DFT results

SCAN+rVV10 run on intermetallic Fe5Pt2PdNi2 (space group P4/mmm), (100) in-plane biaxial strain of +2.4% finished: magnetic moment = 1.7 μ_B/atom
r2SCAN + spin-orbit coupling run on VCoRu2 (space group P4/mmm) finished: m_orb(Co) for M ∥ b = 0.065 μ_B, Co orbital moment for magnetization along the a axis = 0.063 μ_B
r2SCAN run on Ba6O5F (space group C2/m), at 300 kelvin finished: frequency at which the normalised accumulated lattice thermal conductivity reaches 50% = 39 1/cm, frequency at which the normalised accumulated lattice thermal conductivity reaches 90% = 103 1/cm
r2SCAN + spin-orbit coupling run on Fr2MnBr5 (francium manganese bromide) (space group I4mm) finished: MAE per unit volume = 0.018 MJ/m³, MAE = 0.035 meV per magnetic atom, net spin magnetization = 0.15 T
r2SCAN run on CaNi3ZnC (calcium nickel zinc carbide) (space group P6/mmm) finished: wavelength of the dip in reflectivity = 700 nm, reflectivity at the dip wavelength = 48 %
r2SCANh run on half-Heusler ZrIrAs finished: calculated direct band gap = 1.20 eV, calculated fundamental gap including spin–orbit effects = 1.00 eV, mass density = 10.45 g/cc, E_compound − E_competing phases = -85 meV/atom
r2SCAN+rVV10 run on Pd5Te (palladium telluride) (space group C2/m) finished: mean atomic volume = 16 Å^3/atom
PBEsol run on ScAgZrS4 (space group Imma) finished: softest optical mode frequency at q = 0 (negative if unstable) = 59.76 1/cm, average κL at 300 K = 2.465 W m⁻¹ K⁻¹, average lattice thermal conductivity of the isotopically pure crystal at 300 K = 2.473 W m⁻¹ K⁻¹
r2SCAN+rVV10 run on GaSe2 (gallium selenide) (space group P1) finished: energy above hull (E_hull) = 118 meV/atom, cohesion energy = 3.27 eV atom⁻¹, mass density = 4.97 g/cc
r2SCAN+rVV10 run on MgGa2SnN4 (magnesium gallium tin nitride) (space group I-42m) finished: mass density = 5.63 g/cc, E_compound − E_competing phases = 44 meV/atom, cohesion energy = 4.41 eV atom⁻¹
HSE06 run on BaPtRuO6 (barium platinum ruthenium oxide) (space group P312) finished: calculated bandgap Eg for a single spin orientation = 1.93 eV
r2SCAN run on SrMgGe (strontium magnesium germanide) (space group P4/nmm), at 300 kelvin finished: κL along a = 4.9 W m⁻¹ K⁻¹, LTC along the b-axis = 4.9 W m⁻¹ K⁻¹, LTC along the c-axis = 4.0 W m⁻¹ K⁻¹
r2SCAN+rVV10 run on Cu3N (space group Pm-3m), +3% uniaxial strain along [111], other dimensions held finished: elastic strain energy = 5.790 meV/atom, uniaxial stress (+ tensile, − compressive) = 4.500 GPa
r2SCAN run on MgCd2S3 (space group Cmc21), (100) surface, 18.4 Å film finished: surface ionisation energy = 6.6 eV
r2SCAN run on CdBeS2 (cadmium beryllium sulfide) (space group Pmc21), at 300 kelvin finished: lattice thermal conductivity = 11 W m⁻¹ K⁻¹, isotope-pure lattice thermal conductivity (LTC) = 11 W m⁻¹ K⁻¹, lattice thermal conductivity κL for 100 nm grains = 4.8 W m⁻¹ K⁻¹, lattice thermal diffusivity αL = 6.0 mm²/s, volumetric heat capacity at constant volume = 1.82 MJ/(m³ K), heat-capacity-weighted mean anharmonic linewidth relative to frequency (%) = 1.2
r2SCAN+rVV10 run on BiS (bismuth monosulfide) (space group P-3m1) finished: compression modulus = 36 GPa